First-principles data

When C8H6O4S2W (P-1) (at a pressure of 1 GPa) is calculated with rev-vdW-DF2, the electron band mass is 2.94 mₑ. When Hf3N4 (C2/m) ((001) in-plane biaxial strain of -1.5%) is calculated with DFT (PBEsol), the frequency of the lowest Γ-point optical mode (negative values denote imaginary frequencies) is 101.7 1/cm. We ran DFT (r2SCAN) on L12 CrPt3 (Pm-3m) (at 600 K) (remark: metallic, and in good metals electrons carry most of the heat; by PBEsol, their part is 25 W/(m K) at 300 K; the lattice part leaves out scattering by electrons, so may be too high) and found that its κ_lat is 2.8 W/(m K), its isotopically pure lattice thermal conductivity is 2.8 W/(m K), its κ_lat (grain size 100 nm) is 2.3 W/(m K), its lattice thermal diffusivity is 1.0 mm²/s, its C_V/V is 2.76 MJ/(m³ K) and its C_v-weighted anharmonic phonon linewidth as % of frequency is 2.8. When Cu8Ge2Si (Immm) is calculated with DFT (r2SCAN), the absorption cross section per unit volume of a small sphere in water from 400 to 700 nm is 20 μm²/μm³ and the absorption cross section per unit volume of a small sphere in water from 700 to 1350 nm is 3.8 μm²/μm³. When Sc6SbS5 (C2/m) is calculated with the bands' velocities (r2SCAN, with PBEsol's spin-orbit correction), the unscreened plasma frequency ω_p from the r²SCAN functional is 3.69 eV. We ran DFT (r2SCAN) on Pd5Bi2Se2 (C2/m) and found that its plasma frequency is 3.42 eV, its Fermi-surface rms average of v_F is 5.12 ×10⁵ m/s, its ρ_0λ product is 22.7 ×10⁻¹⁶ Ω m², its minimum plasma energy ħω_p is 2.19 eV, its maximum plasma frequency is 4.03 eV and its ρλ product along the best axis is 17.8 ×10⁻¹⁶ Ω m². We ran GW (G0W0@r2SCAN) on ordered NaIn0.5Ga0.5H2 (Amm2) (+2.4% uniaxial deformation along [001], cell otherwise fixed) and found that its theoretical E_g^dir is 1.966 eV. When La2Pt4Ga3Si (P-4m2) is calculated with DFT (r2SCAN), the wavelength of the reflectance dip is 520 nm and the R at the reflectance dip is 44 %. When BaYAgTe3 (P21/m) is calculated with r2SCAN+rVV10 (remark: without LO-TO splitting), the highest Γ-point phonon frequency is 176 1/cm. When KZn4SbO7 (P63mc) is calculated with DFT (r2SCAN), the hull distance is 0.0 meV/atom, the cohesive energy E_c is 3.94 eV per atom, the D_calc is 5.47 g/cc and the formation energy per atom including spin-orbit coupling is -1.698 eV per atom. We ran DFT (r2SCAN) on Hf2TaVGe2 (Immm) and found that its average imaginary part of the interband relative permittivity (800–2500 nm) is 31. We ran DFT (r2SCAN) on BaZnSnF6 (P3) and found that its Ba 5p electron count per atom (filled states) is 6.0, its band center ε_5p − E_VBM of occupied Ba states is -10.54 eV, its Zn 3d electron count per atom (filled states) is 10, its band center ε_3d − E_VBM of occupied Zn states is -4.18 eV, its Sn 5s electron count per atom (filled states) is 1.8 and its band center ε_5s − E_VBM of occupied Sn states is -3.07 eV. When TiPd9Cu2 (P4/mmm) is calculated with DFT (r2SCAN), the elastic modulus c11 is 225 GPa, the elastic modulus c12 is 158 GPa, the elastic modulus c13 is 161 GPa, the elastic modulus c33 is 222 GPa, the elastic modulus c44 is 85.8 GPa and the elastic modulus c66 is 85.4 GPa. We ran optB88-vdW on ZrMn6AlIn3Sn2 (P-6m2) (no spin) and found that its electronic DOS in a window of about ±0.4 eV centered on the Fermi energy is 1.498 states/eV per atom. We ran r2SCAN+rVV10 on C18H15NO3 (P-1) and found that its cell volume per atom is 9 Å³ per atom. We ran DFT (r2SCAN) on La2Ru (P42/mnm) and found that its interband ε_2 at 0.5 eV is 31, its interband ε_2 at 0.75 eV is 43, its interband ε_2 at 1 eV is 35, its interband ε_2 at 1.25 eV is 42, its interband ε_2 at 1.5 eV is 35 and its interband ε_2 at 2 eV is 21. When CaAg2GeS4 (P-42m) is calculated with strained cells' stresses (r2SCAN), the longitudinal (P-wave) modulus fed into AMSET is 66 GPa. When Mg7ZnGe4 (P-43m) is calculated with hybrid DFT (HSE06), the frequency of the lowest Γ-point optical mode (negative values denote imaginary frequencies) is 95.12 1/cm. We ran DFT (r2SCAN) on ZrNiCuIn (F-43m) and found that its absorption cross section per unit volume of a small sphere in water from 400 to 700 nm is 13 μm²/μm³ and its absorption cross section per unit volume of a small sphere in water from 700 to 1350 nm is 5.6 μm²/μm³. When TiNi5 (Cmmm) ((001) in-plane biaxial strain of -0.75%) is calculated with DFT (r2SCAN), the cell volume per atom is 11 Å³ per atom. We ran r2SCAN+rVV10 on the (021) monoclinic As2Se3 surface (P21/c) (terminated by 2 Se over As) and found that its onset of empty surface states below the bulk CB edge is 0.48 eV and its azimuthally averaged tensile surface stress is 0.5 N/m. We ran r2SCAN+rVV10 on YSc6Te8 (Fm-3m) and found that its EFG V_zz (Y) is 0.00 ×10²¹ V/m², its EFG V_zz (Sc) is -0.57 ×10²¹ V/m², its (V_xx − V_yy)/V_zz at the Sc site is 0.29, its Sc quadrupolar coupling constant C_Q (absolute value) is 3.02 MHz and its highest nuclear quadrupole resonance frequency of scandium is 0.643 MHz. We ran GW (G0W0@r2SCAN) on BeCdSn2As4 (I-4) and found that its theoretical direct band gap is 0.85 eV, its QP weight at the VBM is 0.75, its renormalisation factor Z at the conduction-band minimum is 0.76, its theoretical band gap in the presence of spin-orbit coupling is 0.75 eV and its theoretical direct band gap with SOC is 0.75 eV. When the neutral Zn vacancy (site 1 of 4) in ordered Cd0.2Zn0.8Se0.2Te0.8 (Cm) (30-atom supercell, referenced to the pure elements) is calculated with PET-OMat-S (machine-learned potential), the energy of formation is 2.2 eV. When Sc3FeGa5 (Amm2) is calculated with DFT (r2SCAN), the cell volume per atom is 17 Å³ per atom. We ran r2SCAN+rVV10 on LaYTe2 (R3m) and found that its density of states at the Fermi level is 0.37 per eV per atom. When Ba2PdAu4Ga3 (P-4m2) is calculated with DFT (r2SCAN), the Ga 4s electron count per atom (filled states) is 1.5, the centre of gravity of the occupied Ga 4s states with respect to the Fermi energy is -6.15 eV, the Ga 4p electron count per atom (filled states) is 2.5 and the centre of gravity of the occupied Ga 4p states with respect to the Fermi energy is -2.93 eV. We ran hybrid DFT (HSE06) on Sn substituting for Ti in Ti2VO5 (C2/c) (1 in 8) and found that its theoretical maximum gap around the Fermi energy is 0.574 eV, its theoretical energy gap between occupied and unoccupied states is 0.574 eV, its total spin magnetic moment of the cell is 12 μB and its maximum spin magnetic moment on a single atom is 2.139 μB. We ran r2SCAN+rVV10 on cubic Ti2C (111) on orthorhombic LiC (112) (remark: this method failed a lab check: work of separation) and found that its work of interfacial separation is 2.76 J/m^2. We ran r2SCAN+rVV10 on YAg2SnCl8 (P2/m) and found that its NN Sn–Cl separation is 2.57 Å, its NN Y–Cl separation is 2.60 Å and its NN Ag–Cl separation is 2.64 Å. When CuSn2 (Pnnm) (constrained to the AuSn2 lattice) is calculated with hybrid DFT (HSE06), the frequency of the lowest Γ-point optical mode (negative values denote imaginary frequencies) is 28.55 1/cm. When SrPbF6 (R-3) is calculated with SevenNet-0 (machine-learned potential), the frequency of the lowest Γ-point optical mode (negative values denote imaginary frequencies) is 88.01 1/cm.